Calculated properties

[r²SCAN] ScCoSi (space group No. 189): unit-cell volume (9 atoms) = 133.4 Å³
[PBE+D3(BJ)] β-gallium monoselenide (space group No. 194): cell volume (8 atoms) = 197.2 Å³
[MACE-MPA-0 (machine-learned potential)] Sc2GaAlSe6 (space group No. 146): unit cell volume (hexagonal axes) = 709.4 Å³, number of atoms in the cell = 30
[HSE] Ta3Mo3Sb2 (space group No. 155): unit cell volume (hexagonal axes) = 410.6 Å³, number of formula units Z = 3
[rev-vdW-DF2] AlSeCl7 (space group No. 1): unit cell volume (Z = 2) = 473.2 Å³, volume per atom = 26.29 Å³
[GGA-PBEsol] MgCu2Ga2S5 (space group No. 8): unit cell volume (Z = 2) = 381.5 Å³
[GGA-PBEsol] Y2PtPdBi2 (space group No. 160): unit cell volume (hexagonal axes, 18 atoms) = 438.5 Å³
[GGA-PBEsol] fluorite-type lanthanum dihydride (space group No. 225): cell volume V = 175.2 Å³, number of atoms in the cell = 12